{"compound": "WPt5P", "space_group": "P4/mmm", "method": "r2SCAN", "remark": "the magnetic order is undecided", "net moment [μB per formula unit]": 0.00}
{"compound": "(NH4)3KSn4F12", "space_group": "P1", "method": "r2SCAN", "net moment [μB per formula unit]": 0.00}
{"compound": "Cu2P2O7", "space_group": "C2/m", "method": "PBEsol", "net moment [μB per formula unit]": 0.00}
{"compound": "CuAlCrO4", "space_group": "C2/c", "method": "r2SCAN+U", "net moment [μB per formula unit]": 2.00}
{"compound": "Fe4Pt5Ni", "space_group": "P4/mmm", "method": "PBEsol", "net moment [μB per formula unit]": 13.63}
{"compound": "MnCrF7", "space_group": "P-1", "method": "r2SCAN+U+rVV10", "net moment [μB per formula unit]": 0.00}
{"compound": "Li3TbBi2", "space_group": "P-3m1", "method": "HSE06", "remark": "other calculations of this phase find no net moment", "net moment [μB per formula unit]": 6.0}
{"compound": "Hf2Fe3Co", "space_group": "R-3m", "method": "r2SCAN", "net moment [μB per formula unit]": 7.11}
{"compound": "CrHS2", "space_group": "R3m", "method": "PBE", "net moment [μB per formula unit]": 0.00}
{"compound": "La3SmInSbAs3", "space_group": "P4/nmm", "method": "r2SCAN", "remark": "4f moments left out", "net moment [μB per formula unit]": 0.00}
{"compound": "HfZrIr2Co2Pb2", "space_group": "P-4m2", "method": "LDA", "remark": "another spin order may be lower", "net moment [μB per formula unit]": 1.64}
{"compound": "Mg2Ti3O8", "space_group": "C2/m", "method": "r2SCAN", "net moment [μB per formula unit]": 0.00}
{"compound": "CrGe2O6", "space_group": "Amm2", "method": "r2SCAN+U", "remark": "the magnetic order is undecided", "net moment [μB per formula unit]": 2.00}
{"compound": "ErCuHg2", "space_group": "F-43m", "method": "PBEsol", "remark": "4f moments left out", "net moment [μB per formula unit]": 0.00}
{"compound": "Ba2Ca2Sb2O", "space_group": "I4/mmm", "method": "r2SCAN+rVV10", "net moment [μB per formula unit]": 0.00}
{"compound": "Na2TiCrS4", "space_group": "P2/m", "method": "r2SCAN+SOC", "remark": "another spin order may be lower", "net moment [μB per formula unit]": 4.00}
{"compound": "RuBeP", "space_group": "Pnma", "method": "PBEsol", "net moment [μB per formula unit]": 0.00}
{"compound": "RbCdInSe3", "space_group": "C2/c", "method": "r2SCAN+rVV10", "net moment [μB per formula unit]": 0.00}
{"compound": "VNiSi", "space_group": "F-43m", "method": "PBE", "remark": "another spin order may be lower", "net moment [μB per formula unit]": 0.84}
{"compound": "Na4UO5", "space_group": "I4/m", "method": "PBE", "net moment [μB per formula unit]": 0.00}
{"compound": "ZrFe5", "space_group": "F-43m", "method": "LDA", "net moment [μB per formula unit]": 11.26}
{"compound": "Ti2NbO5", "space_group": "C2", "method": "r2SCAN+U", "net moment [μB per formula unit]": 0.00}
{"compound": "Ac4BiO4Br", "space_group": "Cm", "method": "r2SCANh", "net moment [μB per formula unit]": 0.00}
{"compound": "Cr3WSb8", "space_group": "P422", "method": "optB88-vdW", "remark": "another spin order may be lower", "net moment [μB per formula unit]": 8.87}